{"compound": "Na3CdBiO", "space_group": "Cmcm", "method": "r2SCAN with spin-orbit coupling", "E_inv (r2SCAN, negative for inverted bands) [eV]": -0.54}